DFT results

With r²SCAN, we obtain for SmMo2SbO9 (C2/c) (remark: 4f levels left out) a computed direct gap Eg^dir of 3.52 eV, a computed band gap with SOC of 3.47 eV and a computed smallest direct gap including spin–orbit coupling (SOC) of 3.51 eV.